First-principles data

PBEsol+DMFT predicts that TaW3NiSi7 (Pmm2, #25) has a largest lasting magnetic moment of any d shell in the paramagnetic regime of 0.019 μ_B, a max. instantaneous d moment of 0.999 μ_B and a m*/m_band of 1.009.